4H-SiC (P6₃mc), Al–Si defect pair (AlSi–SiC) by r²SCAN -> E(d = 3.15 Å) − E(nearest pair) for q = -1 (lowest found) -0.62 eV, E(d = 3.61 Å) − E(nearest pair) for q = -1 (lowest found) -0.49 eV, E(d = 4.4 Å) − E(nearest pair) for q = -1 (lowest found) -0.41 eV
rutile GeO₂ (P4₂/mnm), F–Si defect pair (FO–SiGe) by r²SCAN -> E(d = 3.35 Å) − E(nearest pair) for q = +1 (lowest found) 0.10 eV, E(d = 3.45 Å) − E(nearest pair) for q = +1 (lowest found) 0.17 eV, E(d = 3.93 Å) − E(nearest pair) for q = +1 (lowest found) 0.12 eV, E(d = 4.33 Å) − E(nearest pair) for q = +1 (lowest found) 0.11 eV, E(d = 4.41 Å) − E(nearest pair) for q = +1 (lowest found) 0.13 eV